{"formula": "Mg4MnTe5", "sg": "I-4", "xc": "r2SCAN+rVV10", "magnitude of the Mn quadrupole coupling constant [MHz]": 0.334, "highest zero-field quadrupole resonance frequency of the Mn nuclei [MHz]": 0.100}
{"formula": "Th3Sb2N2", "sg": "C2/m", "xc": "r2SCAN", "per-atom electron population of the occupied Th(6d) states": 2.0, "barycentre of the filled part of the Th 6d band referenced to the valence band edge Ev [eV]": -3.10, "per-atom electron population of the occupied Th(5f) states": 0.6, "barycentre of the filled part of the Th 5f band referenced to the valence band edge Ev [eV]": -2.18, "per-atom electron population of the occupied Sb(5s) states": 1.5, "barycentre of the filled part of the Sb 5s band referenced to the valence band edge Ev [eV]": -8.84}
{"formula": "BaCa3Ge8", "sg": "R32", "xc": "N12", "average volume per atom [Å³/atom]": 24.2}
{"formula": "defect chalcopyrite HgAl2Se4", "xc": "r2SCAN", "remark": "signs depend on the cell's orientation", "second-order non-linear optical coefficient d14 [pm/V]": 30.7, "second-order non-linear optical coefficient d31 [pm/V]": -7.66}
{"formula": "MgNb3Ir2NiIn2", "sg": "Amm2", "xc": "HSE12s", "density of electronic states g(E) within roughly 0.2 eV on either side of the Fermi level [states/eV per atom]": 0.355}
{"formula": "Zr8Co3Cu", "sg": "C222", "case": "-1% biaxial strain in the (010) plane", "xc": "EAM (force field)", "average volume per atom [Å³/atom]": 17.9}
{"formula": "BaNiPdGa", "sg": "R3m", "xc": "r2SCAN", "EFG Vzz (Ba) [×10²¹ V/m²]": -18.2, "ηQ(Ba)": 0.00, "magnitude of the Ba quadrupole coupling constant [MHz]": 104, "highest zero-field quadrupole resonance frequency of the Ba nuclei [MHz]": 52.0, "EFG Vzz (Ni) [×10²¹ V/m²]": 3.66, "ηQ(Ni)": 0.00}
{"formula": "Rh2MnSi", "sg": "P4/mmm", "xc": "r2SCAN", "absorption cross section per unit volume of a small sphere in water from 400 to 700 nm [μm²/μm³]": 13, "absorption cross section per unit volume of a small sphere in water from 700 to 1350 nm [μm²/μm³]": 6.0}
{"formula": "Ag5Al2", "sg": "P-1", "xc": "r2SCAN", "unscreened Drude ħω_p [eV]": 7.62, "smallest principal Drude plasma energy ħω_p [eV]": 7.42, "Q_LSP (−ε′/ε″) at 633 nm": 0.88, "absorptance averaged over the solar spectrum in the opaque limit [%]": 23, "light transmittance τv of a 10 nm layer [%]": 29, "spectral extent of optical hyperbolicity [eV]": 0.00}
{"formula": "Pmmn Cu3Sn(100) on P3121 Te(10-10)", "xc": "r2SCAN+rVV10", "remark": "this method failed a lab check: work of separation", "work per unit area to separate the interface into two free surfaces [J m⁻²]": 0.895}
{"formula": "Na3NpO4(OH)2·2H2O", "sg": "P21/c", "xc": "r2SCAN", "rms atomic displacement of sodium per Cartesian direction at 298 K [Å]": 0.144, "rms atomic displacement of neptunium per Cartesian direction at 298 K [Å]": 0.093, "rms atomic displacement of oxygen per Cartesian direction at 298 K [Å]": 0.139, "rms atomic displacement of hydrogen per Cartesian direction at 298 K [Å]": 0.172}
{"formula": "LiVP2O7", "sg": "P21", "xc": "r2SCAN+U", "vib. free energy (50 K) [meV/atom]": 96, "vib. free energy (100 K) [meV/atom]": 95, "vib. free energy (200 K) [meV/atom]": 89, "vib. free energy (298 K) [meV/atom]": 77, "vib. free energy (600 K) [meV/atom]": 10, "vib. free energy (1000 K) [meV/atom]": -129}
{"formula": "glassy Si0.45Al0.34Y0.21O1.432N0.195", "xc": "HSE06", "remark": "a learned potential made the glass", "calculated band gap (tail states included) [eV]": 4.760}
{"formula": "Hf4CuGeN2", "sg": "P-6m2", "xc": "MACE-MPA-0 (machine-learned potential)", "lowest Γ-point phonon frequency excluding acoustic modes (imaginary reported as negative) [1/cm]": 40.02}
{"formula": "BiCm3Sn4O14", "sg": "R-3m", "xc": "r2SCAN shifted to the HSE06 gap", "E_onset (direct absorption, α = 1/μm) [eV]": 4.81, "calculated onset–gap separation (E_onset − E_gap) [eV]": 0.97, "E_onset (direct absorption, α = 10/μm) [eV]": 5.40, "direct optical absorption coefficient α at λ = 589 nm [per μm]": 0.00, "theoretical maximum power conversion efficiency of a 0.5 μm thick solar cell from direct absorption [%]": 0.0}
{"formula": "RaTi2O5(100) slab", "sg": "Pnma", "xc": "r2SCAN", "E_surf [J m⁻²]": 0.79}
{"formula": "HgZn2S3", "sg": "Imm2", "xc": "HSE06", "calculated lowest direct band-gap energy E_dir [eV]": 2.136}
{"formula": "NiCu2Zn6", "sg": "P-3m1", "xc": "r2SCAN", "mean atoms-in-molecules (AIM) charge on Ni [e]": -0.29, "mean atoms-in-molecules (AIM) charge on Cu [e]": -0.16, "mean atoms-in-molecules (AIM) charge on Zn [e]": 0.10}
{"formula": "KSi2P3", "sg": "C2/c", "xc": "r2SCAN shifted to the HSE06 gap", "long-wavelength index of refraction": 2.74, "high-frequency dielectric constant": 7.51, "refractive index at a wavelength of 589 nm": 3.03, "static electronic birefringence": 0.016, "birefringence Δn at 589 nm": 0.030, "E_onset (direct absorption, α = 1/μm) [eV]": 2.49}
{"formula": "ordered In1.5Ga1.5AsBi2", "sg": "Pmm2", "xc": "PET-OMAD-S (machine-learned potential)", "average volume per atom [Å³/atom]": 31.4}
{"formula": "suzukiite (BaVSi2O7)", "xc": "r2SCAN+U", "elastic stiffness C44 [GPa]": 38.4, "elastic stiffness C55 [GPa]": 76.7, "elastic stiffness C66 [GPa]": 30.5}
{"formula": "Co2Pd9Cu", "sg": "P4/mmm", "xc": "r2SCAN", "first-neighbor distance r(Co–Pd) [Å]": 2.69, "first-neighbor distance r(Pd–Cu) [Å]": 2.71, "shortest Pd–Pd distance [Å]": 2.71}
{"formula": "MgAg5Au5", "sg": "P-1", "xc": "r2SCAN", "first-neighbor distance r(Ag–Au) [Å]": 2.78, "shortest Au–Au distance [Å]": 2.78, "first-neighbor distance r(Mg–Au) [Å]": 2.79, "shortest Ag–Ag distance [Å]": 2.81}
{"formula": "β-W(111)/fluorite ThO2(111) interface", "xc": "r2SCAN+rVV10 with HSE06 band edges", "remark": "this method failed a lab check: a barrier's change between two metals on one substrate", "Schottky barrier to the conduction band [eV]": 1.85, "Schottky barrier to the valence band [eV]": 4.18}
{"formula": "HP3-SiS2", "case": "silicon interstitial (Si_{i}), Δμ at the growth limit of lowest defect ΔHf", "xc": "r2SCAN with HSE06 band edges", "defect formation energy of the +4 charge state for EF at the valence band edge [eV]": -1.28, "defect formation energy of the +3 charge state for EF at the valence band edge [eV]": -1.01, "defect formation energy of the +2 charge state for EF at the valence band edge [eV]": -0.72, "defect formation energy of the +1 charge state for EF at the valence band edge [eV]": 1.49, "defect formation energy of the 0 charge state for EF at the valence band edge [eV]": 3.43, "defect formation energy of the -1 charge state for EF at the valence band edge [eV]": 5.96}
{"formula": "YGeTeO6", "sg": "P312", "xc": "MACE-MPA-0 (machine-learned potential)", "G_Hill [GPa]": 59.49, "aggregate Young's modulus Y (VRH) [GPa]": 154.8, "C11 [GPa]": 227.2, "C12 [GPa]": 110.4, "C13 [GPa]": 87.90, "C33 [GPa]": 165.5}
{"formula": "C6H4CoN4O2", "sg": "P212121", "xc": "r2SCAN+rVV10", "per-atom electron population of the occupied N(2p) states": 3.2, "barycentre of the filled part of the N 2p band referenced to the valence band edge Ev [eV]": -5.56, "per-atom electron population of the occupied H(1s) states": 0.7, "barycentre of the filled part of the H 1s band referenced to the valence band edge Ev [eV]": -6.75}
{"formula": "KAgHfS3", "sg": "P21/m", "xc": "r2SCAN", "EFG Vzz (K) [×10²¹ V/m²]": -1.09, "ηQ(K)": 0.58, "magnitude of the K quadrupole coupling constant [MHz]": 1.59, "highest zero-field quadrupole resonance frequency of the K nuclei [MHz]": 0.836, "EFG Vzz (Ag) [×10²¹ V/m²]": -1.57, "ηQ(Ag)": 0.57}
{"formula": "RbF3", "sg": "P212121", "xc": "r2SCAN", "E above hull [meV/atom]": 0.0, "cohesive energy Ec [eV per atom]": 2.41, "ρ [g/cm³]": 3.28}
{"formula": "Mg3SnSi2O8", "sg": "C2/m", "case": "+2% biaxial strain in the (100) plane, other dimensions held", "xc": "PBEsol", "direction-averaged hole mass mh (harmonic mean) [m_0]": 2.433, "elastic strain energy [meV/atom]": 7.318, "mean in-plane normal stress in the tension-positive convention [GPa]": 5.033}
{"formula": "CaMn2Sb2", "sg": "P-3m1", "case": "Mössbauer hyperfine parameters of 121Sb", "xc": "r2SCAN+rVV10", "isomer shift at Sb nuclei (InSb standard) [mm/s]": 1.66, "Mössbauer quadrupole coupling of antimony [mm/s]": 0.27, "EFG Vzz (Sb) [×10²¹ V/m²]": -0.61, "ηQ(Sb)": 0.00}
{"formula": "MgAg6Zn6", "sg": "Immm", "xc": "r2SCAN", "EFG Vzz (Mg) [×10²¹ V/m²]": 0.74, "ηQ(Mg)": 0.33, "magnitude of the Mg quadrupole coupling constant [MHz]": 3.57, "highest zero-field quadrupole resonance frequency of the Mg nuclei [MHz]": 1.05}